1. Rb2AlF6 [P-3m1, no. 164], fixed K2AlF6 cell: HSE06 hybrid DFT lowest optical phonon at the zone centre (negative if imaginary) 60.16 cm⁻¹
2. KSb4O6I [P6/mmm]: r2SCAN meta-GGA field gradient Vzz (I) 2.88 ×10²¹ V/m², field gradient's asymmetry (I) 0.00, quadrupole coupling size (I) 47.8 MHz, highest NQR line (I) 14.3 MHz
3. CaTiSiGeO7 [P1, no. 1]: MACE-MPA-0+D3(BJ) (machine-learned potential) shear modulus (Hill average) 62.57 GPa, Young's modulus (Hill average) 163.3 GPa, Poisson's ratio (Hill average) 0.305, longitudinal speed of sound in a polycrystal 7.717 km/s, transverse speed of sound in a polycrystal 4.085 km/s, elastic Debye temperature 592.1 K
4. Ca3SiO5 [P63mc]: r2SCAN meta-GGA (remark: signs depend on the cell's orientation) electrons' part of the Pockels coefficient (r33) 0.42 pm/V, electrons' part of the Pockels coefficient (r13) -0.30 pm/V, electrons' part of the Pockels coefficient (r51) -0.30 pm/V
5. Ba2AgP [R3m, no. 160]: HSE06 hybrid DFT calculated least direct gap 1.43 eV, calculated band gap with spin-orbit coupling 1.17 eV
6. WO2(TeO3) [Cc, no. 9]: r2SCAN meta-GGA field gradient Vzz (W) -27.9 ×10²¹ V/m², field gradient's asymmetry (W) 0.48, field gradient Vzz (Te) -45.4 ×10²¹ V/m², field gradient's asymmetry (Te) 0.27
7. Mn2Ni2GeSi [Pmc21]: r2SCAN meta-GGA resistivity times mean free path along worst axis 26.7 ×10⁻¹⁶ Ω m², spin polarisation of current 75 %
8. ScTiB4 [P6/mmm, no. 191]: r2SCAN meta-GGA colour CIELAB (L*) 74, colour CIELAB (a*) -1, colour CIELAB (b*) -3, colour CIELAB (C*) 3
9. ScOs3B2 [P6/mmm, no. 191]: r2SCAN meta-GGA density 13.76 g/cm³, energy above competing phases 153 meV/atom, cohesive energy 7.13 eV/atom, states at Fermi level 0.45 per eV per atom
10. BaZrNbSe5 [P1, no. 1]: r2SCAN meta-GGA (remark: the magnetic order is undecided) net magnetic moment 0.01 μB per atom
11. Ga2GeTe [I-42d], gap: HSE06, wavelength: 589, thickness: 500: r2SCAN meta-GGA calculated Kane energy of the transition across the least direct gap 11.26 eV
12. CaCuP2O7 [P-1, no. 2]: r²SCAN+U mean Bader charge (Ca) 1.68 e, mean Bader charge (Cu) 1.34 e, mean Bader charge (P) 3.88 e, mean Bader charge (O) -1.54 e